Crystal & Symmetry & Functional & Imaginary part of the dielectric constant due to interband transitions at 3 eV & Imaginary part of the dielectric constant due to interband transitions at 5 eV \\
\hline
ScFe$_{6}$Sn$_{6}$ & #191 & r²SCAN & 20 & 11 \\